First-principles data

With r2SCAN+U, we obtain for Zn2Ti3O8 in P4332 a unit-cell volume of 589.2 Å³, a number of atoms in the cell of 52 and a volume per atom of 11.33 Å³.
Calculations on Fe2SiO4 in Pnma with BEEF-vdW yield a unit cell volume of 316.1 Å³, a number of formula units Z of 4 and a volume per atom of 11.29 Å³.
With DFT-PBE, we obtain for Pb2CGe in P63mc a cell volume of 207.6 Å³, a number of formula units Z of 2 and a volume per atom of 25.95 Å³.
Calculations on Pb3SeTe2 in Pmmn with PET-OMat-S (machine-learned potential) yield a unit cell volume of 403.2 Å³ and a number of atoms in the cell of 12.
With DFT-r2SCAN, we obtain for Mg4SiGe in P4/mmm a cell volume V of 127.8 Å³ and a number of atoms in the cell of 6.
With PET-OMAD-S (machine-learned potential), we obtain for TaSi2 in P6/mmm a conventional cell volume (3 atoms) of 43.45 Å³.
With DFT-PBEsol, we obtain for CsRbBr2F4 in R-3m a cell volume V (hexagonal axes) of 528.2 Å³, a number of formula units Z of 3 and a volume per atom of 22.01 Å³.
Calculations on LaPd2P2 in Fmmm with DFT-r2SCAN yield a unit cell volume of 352.8 Å³ and a number of atoms in the cell of 20.
With rev-vdW-DF2, we obtain for NiO in P4/nmm a unit-cell volume of 41.47 Å³, a number of atoms in the cell of 4 and a volume per atom of 10.37 Å³.
Calculations on MgHgC4N4S4 in I-4 with r2SCAN+rVV10+SOC (remark: doubtful: it relaxed to a cell whose proportions differ from the given one's by over 8%) yield a unit cell volume (28 atoms) of 520.2 Å³.
With DFT-PBEsol, we obtain for YHfInAl in P4mm a unit-cell volume (4 atoms) of 85.78 Å³.
Calculations on Li4SnS4 in I-42m with DFT-r2SCAN yield a cell volume V (Z = 2) of 385.0 Å³.
Calculations on Au3Ti8N6 in R-3m with DFT-r2SCAN yield a unit cell volume (hexagonal axes, Z = 3) of 600.3 Å³.
With r2SCAN+rVV10, we obtain for La2GaSb4 in P-4m2 a cell volume V of 203.3 Å³ and a number of formula units Z of 1.
Calculations on Be2Zn3Se3TeS in Cm with DFT-PBEsol yield a volume of the unit cell of 407.8 Å³ and a number of atoms in the cell of 20.
With DFT-r2SCAN, we obtain for Ba3MgIr2O9 in P63/mmc a cell volume of 412.2 Å³, a number of formula units Z of 2 and a volume per atom of 13.74 Å³.
With DFT-r2SCAN, we obtain for GeS2 in I-42d a unit cell volume of 290.8 Å³ and a number of formula units Z of 4.
Calculations on ZrCuAl in Imma with DFT-r2SCAN yield a volume of the conventional unit cell (Z = 4) of 194.8 Å³.
With DFT-r2SCAN, we obtain for Cd4MgSTe4 in P1 a unit-cell volume (10 atoms) of 326.2 Å³ and a volume per atom of 32.62 Å³.
Calculations on ScNiAs in P-62m with DFT-PBE yield a cell volume of 139.0 Å³, a number of atoms in the cell of 9 and a volume per atom of 15.44 Å³.
With DFT-r2SCAN, we obtain for YScO3 in Pm-3m a volume of the unit cell (Z = 1) of 63.74 Å³ and a volume per atom of 12.75 Å³.
Calculations on BaSr3Mg2Sb4 in Cm with MACE-MPA-0 (machine-learned potential) yield a cell volume (20 atoms) of 710.8 Å³ and a volume per atom of 35.54 Å³.
Calculations on Mn3Ge in Pm-3m with RPBE yield a volume of the unit cell (Z = 1) of 51.04 Å³ and a volume per atom of 12.76 Å³.
Calculations on zinc-blende AlAs with PET-MAD (a learned potential that was trained on r2SCAN), at its own relaxed structure and not DFT's yield a cell volume V of 183.4 Å³ and a number of formula units Z of 4.